First-principles data

When glassy tin indium tungsten oxide (In/(Sn+In+W) = 0.2, W/(Sn+In+W) = 0.2) is calculated with r2SCAN+rVV10 (remark: a learned potential made the glass), the electronic contribution to the dielectric constant is 4.28 and the total static dielectric constant is 15.9.
When amorphous As18Ge16P7Se59 is calculated with r2SCAN+rVV10 (remark: a learned potential made the glass), the electronic contribution to the dielectric constant is 7.04 and the total static dielectric constant is 9.52.